Compound	Symmetry	Theory	Calculated E_g (with SOC) [eV]
HfTi₂CuN	P4/mmm, #123	r²SCAN	0.00
FePt3	Pmmn	r²SCAN	0.00
V₁₂MoSn₃	Pmmm, #47	r²SCAN	0.00
K₃Pu₃VS₈	R3̄m, #166	r²SCAN+rVV10	0.00